DFT results

According to DFT (r2SCAN), Zr6Ni2N [C2/m] has a colour CIELAB (L*) of 79, a colour CIELAB (a*) of 0.00, a colour CIELAB (b*) of 5 and a colour CIELAB (C*) of 5.

According to DFT (r2SCAN), La2Au3Sb [Fmmm] has a colour CIELAB (L*) of 73, a colour CIELAB (a*) of 2, a colour CIELAB (b*) of 3 and a colour CIELAB (C*) of 3.

According to r2SCAN+rVV10, Pt2IrTe6 [C2/m] has a colour CIELAB (L*) of 72, a colour CIELAB (a*) of 1, a colour CIELAB (b*) of 0.00 and a colour CIELAB (C*) of 1.

According to DFT (r2SCAN), CaNi3As2 [C2/m] has a colour CIELAB (L*) of 74, a colour CIELAB (a*) of 1, a colour CIELAB (b*) of 5 and a colour CIELAB (C*) of 5.

According to DFT (r2SCAN), SrCu4As3 [P4/mmm] has a colour CIELAB (L*) of 71, a colour CIELAB (a*) of -6, a colour CIELAB (b*) of -1 and a colour CIELAB (C*) of 6.

According to DFT (r2SCAN), AgPtO3 [R-3] has a colour CIELAB (L*) of 51, a colour CIELAB (a*) of -4, a colour CIELAB (b*) of -15 and a colour CIELAB (C*) of 16.

At the DFT (r2SCAN) level, FeNi6Cu [P-6m2] shows a colour CIELAB (L*) of 86, a colour CIELAB (a*) of 0.00, a colour CIELAB (b*) of 2 and a colour CIELAB (C*) of 2.

At the DFT (r2SCAN) level, Ti6SnSb [Pm-3] shows a colour CIELAB (L*) of 78, a colour CIELAB (a*) of 1, a colour CIELAB (b*) of 6 and a colour CIELAB (C*) of 6.